{"formula": "CaTaRu₂", "sg": "P4/mmm, No. 123", "xc": "r²SCAN", "C_abs/V of a small sphere in water (400–700 nm) [μm²/μm³]": 14, "C_abs/V of a small sphere in water (700–1350 nm) [μm²/μm³]": 6.4}
{"formula": "SrCaSi", "sg": "Pnma, No. 62", "xc": "r²SCAN", "√⟨u_a²⟩ of Si at 298 K [Å]": 0.107, "b-axis RMS displacement of Si at 298 K [Å]": 0.102, "u_rms,∥c(Si, 298 K) [Å]": 0.104}
{"formula": "rock-salt scandium monosulfide", "sg": "Fm3̄m, No. 225", "xc": "r²SCAN", "reflectivity (450 nm) [%]": 31, "reflectivity (550 nm) [%]": 67, "reflectivity (633 nm) [%]": 78, "reflectivity (650 nm) [%]": 80}
{"formula": "MgVO2", "sg": "C2/m", "case": "-1% uniaxial strain along [100]", "xc": "mBJ", "net magnetic moment μ [μ_B/atom]": 0.0}
{"formula": "BaSrTa₂O₇", "sg": "Immm, No. 71", "xc": "r²SCAN", "Ba 5p orbital occupancy per atom": 5.9, "Ba 5p-band center vs. VBM (occupied states) [eV]": -10.42, "Ta 5d orbital occupancy per atom": 2.4, "Ta 5d-band center vs. VBM (occupied states) [eV]": -3.65, "O 2p orbital occupancy per atom": 5.0, "O 2p-band center vs. VBM (occupied states) [eV]": -2.22}
{"formula": "YNi₂Ge₂", "sg": "P4/nmm, No. 129", "xc": "r²SCAN", "density of states within about 0.2 eV of the Fermi energy [states/eV per atom]": 0.525}
{"formula": "Gd3MgCd12", "sg": "P-6m2", "xc": "PET-OMat-S (machine-learned potential)", "single-crystal elastic constant C11 [GPa]": 50.97, "single-crystal elastic constant C12 [GPa]": 52.26, "single-crystal elastic constant C13 [GPa]": 34.40, "single-crystal elastic constant C33 [GPa]": 91.34, "single-crystal elastic constant C44 [GPa]": 17.52}
{"formula": "CaNi₄Si", "sg": "Pnma, No. 62", "case": "spin-unpolarized", "xc": "r²SCAN", "density [g/cm^3]": 5.96, "E_coh [eV per atom]": 4.60, "DOS(E_F) [per eV per atom]": 0.585}
{"formula": "Ta₁₄WIr", "sg": "Cmmm, No. 65", "xc": "r²SCAN", "rigidity modulus [GPa]": 74.4, "modulus of elasticity [GPa]": 201, "transverse contraction ratio": 0.35, "density [g/cm^3]": 17.2, "bulk modulus (K) [GPa]": 219, "universal anisotropy index A^U": 0.03}
{"formula": "Ca3SO6", "sg": "R-3", "case": "on the lattice of Ca3SeO6", "xc": "r²SCAN", "Voigt–Reuss–Hill shear modulus [GPa]": 48.53, "Young's modulus E in the Hill approximation [GPa]": 123.4, "single-crystal elastic constant C11 [GPa]": 166.3, "single-crystal elastic constant C12 [GPa]": 46.90, "single-crystal elastic constant C13 [GPa]": 44.01}
{"formula": "ordered Zr₄CuAs₀.₅P₀.₅", "sg": "P4/m, No. 83", "case": "at 10 GPa", "xc": "r²SCAN", "density of states within about 0.4 eV of the Fermi energy [states/eV per atom]": 0.763}
{"formula": "CrMoCN", "sg": "P3m1, No. 156", "case": "under biaxial strain of +2% in the (0001) plane, other dimensions fixed", "xc": "r2SCAN+rVV10", "calculated electronic band gap [eV]": 0.0}
{"formula": "Ag2TeO3", "sg": "P21/c", "case": "O vacancy", "xc": "HSE06", "remark": "further charges may be stable; From another starting structure this defect rearranged the whole cell, so a lower form exists, its energies are upper limits, and its levels may be wrong", "(+2/+1) level relative to the valence band maximum [eV]": 0.50, "(+2/+1) level's depth below the conduction band minimum [eV]": 2.61, "(+1/0) level relative to the valence band maximum [eV]": 0.92, "donor ionization energy (+1/0) [eV]": 2.20}
{"formula": "P-6m2 WN(10-10) on Pnma LaYO3(100)", "xc": "r2SCAN+rVV10", "remark": "this method failed a lab check: work of separation", "work of separation (WoS) [J m⁻²]": 1.81}
{"formula": "Ba₂TaO₃N", "sg": "Cmcm, No. 63", "xc": "r²SCAN", "Pugh's ratio B/G": 1.97, "longitudinal sound velocity [km s⁻¹]": 5.11, "shear-wave speed c_s [km s⁻¹]": 2.81, "average speed of sound [km s⁻¹]": 3.13, "Debye temperature [K]": 368, "minimal lattice thermal conductivity (k_min) [W m-1 K-1]": 0.93}
{"formula": "Y₇Ni₂Zn", "sg": "P4/mbm, No. 127", "xc": "r²SCAN", "calculated electronic band gap [eV]": 0.0}
{"formula": "LaScPt₂Zn₂", "sg": "P3̄m1, No. 164", "xc": "r²SCAN", "bandgap calculated with spin–orbit coupling (SOC) [eV]": 0.00}
{"formula": "ScAgBi2", "sg": "P4/mmm", "xc": "r²SCAN", "unscreened plasma energy of the conduction electrons [eV]": 6.61, "minimum unscreened ħω_p over polarizations [eV]": 5.49, "lowest plasmon energy ħω_pl [eV]": 12.61, "plasmonic quality factor −ε_1/ε_2 at 633 nm": 0.46, "solar absorptance α_s (opaque) [%]": 32, "visible light transmittance of a 10 nm film [%]": 27}
{"formula": "Ag₄AuZn₅", "sg": "P4/mmm, No. 123", "xc": "r²SCAN", "rigidity modulus [GPa]": 22.8, "modulus of elasticity [GPa]": 64.1, "transverse contraction ratio": 0.41, "density [g/cm^3]": 10.2, "bulk modulus (K) [GPa]": 113, "universal anisotropy index A^U": 24}
{"formula": "nickel metasilicate(001)", "sg": "C2/c, No. 15", "case": "t_film = 9.7 Å", "xc": "PBEsol", "net magnetic moment μ [μ_B/atom]": 0.4}
{"formula": "Ca3ZnN", "sg": "Pm-3m", "xc": "r²SCAN", "C11 [GPa]": 107, "C12 [GPa]": 23.6, "C44 [GPa]": 43.4}
{"formula": "La3CuN", "sg": "Pnma", "xc": "r²SCAN", "lightness (L*)": 78, "a* coordinate in CIELAB color space": -1, "CIE b*": 14, "CIELAB chroma C*": 14}
{"formula": "Rh₅Fe", "sg": "P4/mmm, No. 123", "xc": "r²SCAN", "density of states within about 0.4 eV of the Fermi energy [states/eV per atom]": 1.207, "maximum spin magnetic moment on a single atom [μB]": 3.092}
{"formula": "CaScMg₂Pd₄", "sg": "R3̄m, No. 166", "xc": "r²SCAN", "mean atoms-in-molecules (AIM) charge on Ca [e]": 1.33, "mean atoms-in-molecules (AIM) charge on Sc [e]": 1.64, "mean atoms-in-molecules (AIM) charge on Mg [e]": 1.54, "mean atoms-in-molecules (AIM) charge on Pd [e]": -1.51}